Crystal  Symmetry  Functional  Remark  Result
barium peroxide (BaO2)  Pnma, #62  PBE  doubtful: this method may have relaxed the cell to another structure than the given one  unit cell volume 217.2 Å³; number of atoms in the cell 12
alpha-germanium telluride  R3m, #160  PBEsol  -  cell volume V (hexagonal axes, Z = 3) 156.8 Å³
MnFeSi (manganese iron silicide)  P-3m1, #164  r2SCAN  -  unit cell volume (6 atoms) 71.28 Å³
EuGdAgTe3 (europium gadolinium silver telluride)  P2_1/m, #11  r2SCAN+rVV10  -  cell volume 369.8 Å³; number of atoms in the cell 12
Bi15Po2O16Cl15  P4mm, #99  HSE06+D3  -  conventional cell volume 873.6 Å³; number of atoms in the cell 48; volume per atom 18.20 Å³
HfSnTi2O8 (hafnium tin titanium oxide)  P2, #3  r2SCAN  -  volume of the conventional unit cell 151.7 Å³; number of atoms in the cell 12
calcite-type ScBO3  R-3c  r2SCAN  -  unit-cell volume (hexagonal axes) 300.3 Å³; number of formula units Z 6; volume per atom 10.01 Å³
CsKUBr6  F-43m  r2SCAN  -  cell volume 1353 Å³; number of formula units Z 4; volume per atom 37.59 Å³
SrC3Br  P-3m1, #164  r2SCAN  -  unit cell volume 186.5 Å³; number of formula units Z 2
Zr3TeS2  R32, #155  PBE  -  volume of the conventional unit cell (hexagonal axes) 363.1 Å³; number of atoms in the cell 18; volume per atom 20.17 Å³
AlGa5N6 (aluminum gallium nitride)  P-6m2, #187  PBE+D3(BJ)  -  conventional cell volume 184.2 Å³; number of atoms in the cell 12
Ho-Th compound Ho2Th  R-3m, #166  r2SCAN  -  cell volume (hexagonal axes) 281.0 Å³; number of formula units Z 3
Ta4C3N  Pm-3m, #221  r2SCAN  -  unit cell volume 87.84 Å³; number of atoms in the cell 8; volume per atom 10.98 Å³
LaIrPtSnGe  P4/nmm  PBE  -  unit cell volume 207.8 Å³; number of atoms in the cell 10
WMoS4 (tungsten molybdenum sulfide)  P-6m2, #187  r2SCAN+rVV10  -  unit cell volume 108.7 Å³; number of formula units Z 1; volume per atom 18.11 Å³
AsSBr  P21/m  PET-OMat-S+D3(BJ) (machine-learned potential)  -  unit cell volume 150.9 Å³; number of formula units Z 2
Sc-Ru-Co compound Sc4RuCo  I422, #97  r2SCAN  -  conventional cell volume 230.0 Å³; number of atoms in the cell 12
Mn-Ga compound Mn5Ga8  I4/mmm, #139  r2SCAN  -  unit cell volume (Z = 2) 408.2 Å³
ZrSe2  R-3m  r2SCAN+rVV10  -  volume of the conventional unit cell (hexagonal axes, Z = 3) 237.2 Å³; volume per atom 26.35 Å³
Th3SiPON  R3m, #160  r2SCAN  -  conventional cell volume (hexagonal axes, 21 atoms) 457.6 Å³; volume per atom 21.79 Å³
AuPd5As (gold palladium arsenide)  P4/mmm, #123  r2SCAN  -  unit cell volume 111.7 Å³; number of formula units Z 1; volume per atom 15.96 Å³
Ca-Cd compound CaCd2  P6/mmm, #191  r2SCAN+SOC  -  unit-cell volume (3 atoms) 77.45 Å³
Mg-Sc-Zr compound Mg2Sc2Zr  Fmmm, #69  PBEsol  -  unit-cell volume 455.4 Å³; number of formula units Z 4
ordered CdTe0.25S0.75  P-43m, #215  r2SCAN+rVV10  -  volume of the unit cell 217.7 Å³; number of atoms in the cell 8; volume per atom 27.21 Å³